Calculated properties

- Mn3Ir4 [I4/mmm]: MACE-MPA-0 (machine-learned potential) unit cell volume (14 atoms) 185.2 Å³
- matlockite-type CeOBr: MACE-MPA-0 (machine-learned potential) unit cell volume (6 atoms) 124.8 Å³
- Pr₄Th₆H₆Se₁₅ [P6₃/m, No. 176]: r²SCAN cell volume V 1380 Å³, number of formula units Z 2
- ordered Sb₂S₁.₅Te₁.₅ [P2₁/m, No. 11]: PBE+D3(BJ) cell volume V 558.9 Å³, number of atoms in the cell 20
- rock-salt potassium bromide: r2SCAN0 volume of the conventional unit cell (Z = 4) 287.2 Å³, volume per atom 35.90 Å³
- hafnium triselenide [Cmcm, No. 63]: r2SCAN+rVV10 unit cell volume 384.2 Å³, number of atoms in the cell 16, volume per atom 24.01 Å³
- LaAuGa₂ [R3̄m, No. 166]: AM05 unit-cell volume (hexagonal axes) 256.9 Å³, number of atoms in the cell 12
- scheelite scandium orthovanadate: r2SCAN+D3(BJ)-ATM volume of the conventional unit cell 248.2 Å³, number of atoms in the cell 24
- lutetium orthotantalate [Pc, No. 7]: DFT-LDA volume of the conventional unit cell (Z = 2) 139.5 Å³, volume per atom 11.62 Å³
- TiO [P-62m]: DFT-LDA unit cell volume 58.99 Å³, number of atoms in the cell 6
- Zr2TiSiO8 [Imm2]: HSE volume of the unit cell (24 atoms) 260.3 Å³
- Mg₅CBi₂ [Cmcm, No. 63]: r2SCAN+rVV10 volume of the conventional unit cell 667.5 Å³, number of formula units Z 4, volume per atom 20.86 Å³